Computed values

Within r2SCAN+rVV10, the ferroelectric orthorhombic HfO₂(100)/orthorhombic GeS(001) interface is found to have a work of separation per unit area of 0.410 J/m^2, a shortest distance across the interface of 2.80 Å and an interfacial dipole shift of 0.340 eV. Within rev-vdW-DF2, tetragonal ScB₂C₂ [I4/mcm] is found to have a N(E) within ~0.2 eV of EF of 0.222 states/eV per atom. Within TM, tetragonal Sr₄Bi₂O [I4mm] (remark: doubtful: it includes the strain energy of another functional's geometry) is found to have a ΔEf of -1.54 eV per atom. Within SevenNet-l3i5 (machine-learned potential), Pb substituting for Mg in MgGa [Cmcm] (1 in 12) is found to have a ΔE_sub of 0.63 eV. A single silicon impurity atom in D03 FeCo₃ was studied in r2SCAN meta-GGA (remark: it replaces Co), where its solution enthalpy at the solid solubility limit equals 0.10 eV and its solute misfit volume equals -0.8 Å³ per solute atom. Within r2SCAN meta-GGA, triclinic Si₂Sb₂Te₅Se [P1] is found to have a hole effective mass mh* harmonically averaged over directions of 0.673 m_0. orthorhombic BaSeCl [Immm] was studied in HSE06 hybrid DFT, where its computed direct band gap equals 2.60 eV and its computed Eg^SOC equals 2.07 eV. Within r2SCAN meta-GGA, tetragonal YPd₂Pt [P4/mmm] is found to have a free-carrier plasma frequency of 4.88 eV, a root-mean-square Fermi velocity of 5.81 ×10⁵ m/s, a ρλ of 13.0 ×10⁻¹⁶ Ω m², a minimum plasma energy ħω_p of 4.51 eV, an ωp,max of 5.54 eV and a product of resistivity and electron mean free path along the most favourable axis of 10.4 ×10⁻¹⁶ Ω m².